First-principles data

With r2SCAN+rVV10, we obtain for CdI2-type SiS2 (space group P-3m1) a density of 2.79 g/cm³, an energy above the convex hull of competing phases of 100 meV per atom and a cohesive energy per atom of 4.30 eV per atom. Experimentally, SiS2 (Ibam) has a cohesive energy of 4.21 eV per atom (heats of formation). Experimentally, SiS2 (orthorhombic, Ibam) has a density of 2.02 g/cm³.
With r2SCAN meta-GGA, we obtain for Ba3Sr3ZnIn2 (space group P-62m) a density of 4.24 g/cm³.